crystal, symmetry, theory, result
Cs3VCl6, P2_1/c, r2SCAN+U+rVV10, mean Bader charge on cesium atoms 0.87 e; mean Bader charge on vanadium atoms 1.81 e; mean Bader charge on chlorine atoms -0.74 e
Ag2Mo2O7, P-1, DFT (r2SCAN), mean Bader charge on silver atoms 0.80 e; mean Bader charge on molybdenum atoms 2.76 e; mean Bader charge on oxygen atoms -1.02 e
CaPuO2Br, P21/m, r2SCAN+U, mean Bader charge on calcium atoms 1.57 e; mean Bader charge on plutonium atoms 2.00 e; mean Bader charge on oxygen atoms -1.38 e; mean Bader charge on bromine atoms -0.82 e
C9H13AgBr2N4S, P-1, r2SCAN+rVV10, mean Bader charge on silver atoms 0.44 e; mean Bader charge on carbon atoms 0.52 e; mean Bader charge on nitrogen atoms -1.33 e; mean Bader charge on hydrogen atoms 0.12 e; mean Bader charge on sulfur atoms -0.06 e; mean Bader charge on bromine atoms -0.65 e
Pd(O2)Cl2, P-1, r2SCAN+rVV10, mean Bader charge on palladium atoms 0.69 e; mean Bader charge on chlorine atoms -0.34 e; mean Bader charge on oxygen atoms -0.01 e
SrCaCdBi2, Cmc21, r2SCAN+rVV10, mean Bader charge on strontium atoms 1.37 e; mean Bader charge on calcium atoms 1.41 e; mean Bader charge on cadmium atoms 0.03 e; mean Bader charge on bismuth atoms -1.41 e
Y3Mg4Pd4, Immm, DFT (r2SCAN), mean Bader charge on yttrium atoms 1.65 e; mean Bader charge on magnesium atoms 1.40 e; mean Bader charge on palladium atoms -2.64 e
Hf3TiAs4, P3m1, DFT (r2SCAN), mean Bader charge on hafnium atoms 1.69 e; mean Bader charge on titanium atoms 1.44 e; mean Bader charge on arsenic atoms -1.63 e